Calculated properties

| formula | space group | method | remark | result |
|---|---|---|---|---|
| Cd1 In3 Mg2 Sc6 | C2/m, #12 | HSE06 | - | lowest optical phonon frequency at Γ (imaginary shown as negative) 64.25 cm-1 |
| In2 Sb1 Se1 | P4/mmm, #123 | PBEsol | - | mean atomic volume 25.9 Å³ per atom |
| Fe5 Si1 Sn2 | Cmmm, #65 | PBEsol | not the ground state | mean atomic volume 12.5 Å³ per atom |
| BaSr2Cd2O5 | C2/m | HISS+SOC | - | calculated energy gap 4.06 eV |